{"formula": "ZrNF", "sg": "R-3m", "xc": "rev-vdW-DF2", "unit cell volume (hexagonal axes, 18 atoms) [Å³]": 240.5}
{"formula": "Zr6ON4H2", "sg": "R-3m", "xc": "DFT (r2SCAN)", "volume of the conventional unit cell (hexagonal axes, Z = 3) [Å³]": 442.6}
{"formula": "CuNbS3", "sg": "P2_1/m", "xc": "r2SCAN+D3(BJ)", "unit cell volume (10 atoms) [Å³]": 164.5, "volume per atom [Å³]": 16.45}
{"formula": "YWN3", "sg": "Cmcm", "xc": "DFT (r2SCAN)", "cell volume V [Å³]": 272.6, "number of formula units Z": 4, "volume per atom [Å³]": 13.63}
{"formula": "cubic double perovskite Ba2LuBiO6", "xc": "DFT (r2SCAN)", "conventional cell volume [Å³]": 624.5, "number of atoms in the cell": 40, "volume per atom [Å³]": 15.61}
{"formula": "Ag2CS3", "sg": "P2_1/m", "xc": "DFT-PBEsol", "unit cell volume [Å³]": 240.4, "number of formula units Z": 2}
{"formula": "AgNO3", "sg": "R3m", "xc": "DFT-PBEsol", "unit-cell volume (hexagonal axes) [Å³]": 181.3, "number of formula units Z": 3, "volume per atom [Å³]": 12.08}
{"formula": "LiMnVO5", "sg": "R3", "xc": "r2SCAN+U", "cell volume (hexagonal axes) [Å³]": 564.5, "number of formula units Z": 6, "volume per atom [Å³]": 11.76}
{"formula": "H4MnO2Cl2", "sg": "C2/m", "xc": "r2SCAN+D3(BJ)", "remark": "not the ground state", "unit cell volume (Z = 2) [Å³]": 224.1}
{"formula": "Cu2HgSnS2Se2", "sg": "P1", "xc": "DFT-PBEsol", "unit-cell volume [Å³]": 358.5, "number of atoms in the cell": 16, "volume per atom [Å³]": 22.41}
{"formula": "LaNiPtSn2", "sg": "P4/nmm", "xc": "DFT-PBEsol", "cell volume [Å³]": 207.8, "number of atoms in the cell": 10}
{"formula": "Mo2Co3Al", "sg": "Cmmm", "xc": "DFT (r2SCAN)", "unit cell volume (Z = 2) [Å³]": 147.6, "volume per atom [Å³]": 12.30}
{"formula": "Zn2SeTe", "sg": "I-42d", "xc": "DFT-PBEsol", "volume of the conventional unit cell [Å³]": 400.8, "number of formula units Z": 4}
{"formula": "gamma-Ge3N4", "sg": "Fd-3m", "xc": "DFT (r2SCAN)", "cell volume V [Å³]": 554.4, "number of atoms in the cell": 56}
{"formula": "Ba3ThSe7", "sg": "Imm2", "xc": "hybrid DFT (HSE06)", "unit-cell volume (Z = 2) [Å³]": 701.1}
{"formula": "MgCd3SeTe2S", "sg": "Pm", "xc": "DFT (r2SCAN)", "cell volume V (8 atoms) [Å³]": 244.0}